Na2InIrS4 in P2/c; r2SCAN; magnetic moment: 0.0 Bohr magnetons per atom
Ti$_{4}$AlC$_{3}$ in P6$_{3}$/mmc, no. 194; r2SCAN; magnetic moment: 0.0 Bohr magnetons per atom
BaNiO2 in Cmcm, at 600 K; r²SCAN+U; ω at 50% κ$_{ph}$ accumulation: 204 cm^-1; ω at 90% κ$_{ph}$ accumulation: 429 cm^-1
LaY4Se6 in Cmcm; r²SCAN+rVV10; La-site V$_{zz}$: 13.3 ×10²¹ V/m²; La quadrupolar asymmetry parameter η$_{Q}$: 0.76; magnitude of the La quadrupole coupling constant: 66.0 MHz; highest NQR transition frequency for La: 13.3 MHz
IrPdSi$_{2}$ in Pmc2$_{1}$, no. 26; optB86b-vdW; enthalpy of formation: -0.6 eV/atom
Ga$_{3}$PAs$_{2}$ in I-4m2, no. 119; WC; mean atomic volume: 22 Å³ per atom
KBaTa$_{2}$O$_{6}$ in Fm-3m, no. 225; PET-OMat-S (machine-learned potential); lowest Γ-point phonon frequency excluding acoustic modes (imaginary reported as negative): 123.6 cm^-1
FrIrTeO$_{6}$ in Imma, no. 74; r2SCAN; magnetic moment: 0.0 Bohr magnetons per atom
LiAlSi$_{2}$O$_{6}$ in C222, no. 21; HSE06+BSE; binding energy E$_{b}$ of the lowest-energy direct exciton: 1.264 eV; energy of the lowest optically active exciton: 6.146 eV; real part of the complex refractive index at 589 nm with excitonic effects: 1.617; vs experiment: LiAlSi2O6 (spodumene, C2/c): refractive index 1.66 (at 589 nm, approximate average for gem material)
Ti4NbCo5 in P4/mmm, at 12 GPa; PBEsol; a: 2.831 angstrom; unit cell dimension c: 15.11 angstrom; D$_{calc}$: 7.939 g/cm3; average nearest-neighbor distance: 2.474 angstrom; minimum distance from Ti to its nearest neighbors: 2.411 angstrom; largest Ti–ligand distance in the first coordination shell: 2.963 angstrom
AuBS$_{2}$ in C2/c, no. 15; r²SCAN+SOC; undoped Seebeck coefficient α at 900 K (scattering rate ∝ DOS): 674 μV/K
C$_{7}$H$_{15}$B$_{10}$CoS$_{2}$ in P-1, no. 2; r²SCAN+rVV10 shifted to the HSE06 gap; theoretical offset of the absorption onset above the band gap: 0.18 eV; threshold energy for direct absorption of 10 per micrometer: 2.68 eV; α$_{direct}$ at λ = 589 nm: 0.00 per μm; η$_{max}$ of an ideal 0.5 μm thick solar cell (direct transitions only): 4.4 %
Fm-3m YP(100) on Pnma YScO3(001); r²SCAN+rVV10; shortest interfacial contact distance: 2.24 angstrom; interfacial dipole: 0.10 eV
C10H12F6FeN4O6S2 in P-1; r²SCAN+rVV10; elastic shear modulus: 6.5 GPa; Young's modulus E: 16.8 GPa; Poisson ratio: 0.29; D$_{calc}$: 1.86 g/cm3; K: 12.1 GPa; universal anisotropy factor A$_{U}$: 1.8
ZrPd$_{5}$Ga$_{2}$ in I4/mmm, no. 139; r2SCAN; elastic shear modulus: 56.0 GPa; Young's modulus E: 152 GPa; Poisson ratio: 0.36; D$_{calc}$: 10.4 g/cm3; K: 175 GPa; universal anisotropy factor A$_{U}$: 2.0
Cs$_{2}$CaCu$_{3}$F$_{12}$ in R-3m, no. 166; r2SCAN; average Bader volume of Cs: 37.1 Å^3; average Bader volume of Ca: 11.7 Å^3; average Bader volume of Cu: 7.3 Å^3; average Bader volume of F: 14.5 Å^3
Ni$_{2}$In in Pnma, no. 62; PET-OMat-S (machine-learned potential); Hill-averaged shear modulus G$_{H}$: 47.86 GPa; Hill-averaged Young's modulus: 128.8 GPa; Poisson's ratio (Voigt–Reuss–Hill average): 0.346; longitudinal wave speed c$_{L}$ in a polycrystal: 4.680 km s⁻¹; polycrystalline transverse sound velocity: 2.273 km s⁻¹; θ$_{D}$ from the mean sound velocity: 316.5 K
CoAl in R-3m, no. 166; PET-OMAD-S (machine-learned potential); Hill-averaged shear modulus G$_{H}$: 114.3 GPa; Hill-averaged Young's modulus: 283.0 GPa; elastic modulus C$_{11}$: 287.0 GPa; elastic modulus C$_{12}$: 126.5 GPa; elastic modulus C$_{44}$: 144.9 GPa; Poisson's ratio (Voigt–Reuss–Hill average): 0.238; vs experiment: CoAl (B2, Pm-3m): Young's modulus 294 GPa
amorphous La62Hf38 oxynitride with 35% N; r²SCAN+rVV10 (remark: a learned potential made the glass); high-frequency dielectric constant ε$_{∞}$: 5.13; relative permittivity ε$_{r}$ (static): 23.7
C$_{18}$H$_{26}$N$_{2}$O$_{10}$P$_{2}$ in P-1, no. 2; HSE06; theoretical energy gap: 4.7 eV
dolomite-type SrMg(CO$_{3}$)$_{2}$, temperature: 300; HSE06; largest eigenvalue of the κ$_{l}$ tensor at room temperature (HSE06 + BTE): 3.21 W/(m K); direction-averaged LTC in the isotopically pure limit at room temperature (phonon BTE at the HSE06 level): 2.97 W/(m K); 4-phonon scattering normalised by total scattering for heat-transporting modes at room temperature (phonon Boltzmann equation, HSE06 hybrid DFT): 24.8 %; HSE06 BTE mean free path Λ$_{50}$ at 50% thermal conductivity accumulation at room temperature: 11.8 nm; BTE-calculated a-axis lattice thermal conductivity κ$_{L}$ at room temperature at the HSE06 level: 3.21 W/(m K); b-axis lattice thermal conductivity at room temperature (HSE06, phonon BTE): 3.21 W/(m K)
Mg$_{2}$ZnMnO$_{4}$ in I-42m, no. 121; r²SCAN+U; pressure derivative of the band gap: 8.9 meV/GPa; theoretical ∂E$_{g}$/∂(ln V): -1.16 eV; theoretical rate of change of the minimum vertical gap with the natural logarithm of volume: -1.16 eV; slope of ln(magnetic moment) vs. ln(volume): 0.03; K: 130 GPa
PdCoO$_{2}$(01-12) covered by Gd$_{2}$BiO$_{2}$(103); r²SCAN+rVV10; work per unit area to separate the interface into two free surfaces: 1.47 J/m²; shortest interfacial contact distance: 1.92 angstrom; work function difference (Gd$_{2}$BiO$_{2}$ minus PdCoO$_{2}$): -1.10 eV
Sc$_{4}$Hf$_{2}$Zr in Immm, no. 71; r2SCAN; elastic stiffness C44: 40.0 GPa; elastic stiffness C55: 31.7 GPa; elastic stiffness C66: 44.4 GPa
Ca$_{2}$PdF$_{6}$ in Cmce, no. 64; r2SCAN; electron effective mass m$_{n}$* (density of states): 35 m_e; electron effective density of states (Nc) at room temperature: 5.2e+21 cm⁻³; energy separation between the two lowest conduction bands: 0.00 eV; m*$_{DOS}$,h: 39 m_e; VB effective density of states at room temperature: 6.2e+21 cm⁻³; ΔE(VB1–VB2): 0.00 eV
Sc$_{3}$TaAl$_{8}$ in R3m, no. 160; r2SCAN; elastic shear modulus: 93.4 GPa; Young's modulus E: 218 GPa; Poisson ratio: 0.17; D$_{calc}$: 4.27 g/cm3; K: 110 GPa; universal anisotropy factor A$_{U}$: 0.02
Ca$_{3}$Ni$_{6}$IrB$_{2}$ in R-3m, no. 166; r2SCAN; ε$_{2}$^inter(0.5 eV): 65; ε$_{2}$^inter(0.75 eV): 64; ε$_{2}$^inter(1 eV): 36; ε$_{2}$^inter(1.25 eV): 31; ε$_{2}$^inter(1.5 eV): 28; ε$_{2}$^inter(2 eV): 16
BaSi$_{6}$ON$_{8}$ in Imm2, no. 44, at 300 K; r2SCAN; median mean free path of heat-carrying phonons: 23 nm; median v$_{g}$ of heat-carrying phonons: 3.8 km s⁻¹; median τ$_{ph}$ (heat carriers): 6.1 ps
rhombohedral cesium uranium sulfide (Cs6US6) in R-3; r²SCAN+rVV10 shifted to the HSE06 gap; theoretical offset of the absorption onset above the band gap: 0.35 eV; threshold energy for direct absorption of 10 per micrometer: 2.81 eV; α$_{direct}$ at λ = 589 nm: 0.00 per μm; η$_{max}$ of an ideal 0.5 μm thick solar cell (direct transitions only): 7.5 %
Ag2TiTe3 in P21/m; r²SCAN+rVV10; energy above the ground-state hull: 67 meV/atom; E$_{coh}$: 3.52 eV/atom; D$_{calc}$: 6.63 g/cm3; spin-orbit-corrected formation energy per atom: -0.384 eV/atom
CoNiSn6 in C2/m; r2SCAN; B$_{0}$: 79 GPa
tetragonal HfO$_{2}$(101) on a CdTe(110) substrate; r²SCAN+rVV10 with HSE06 band edges; barrier height for holes going from HfO$_{2}$ to CdTe: -3.26 eV; barrier height for electrons going from CdTe to HfO$_{2}$: 1.75 eV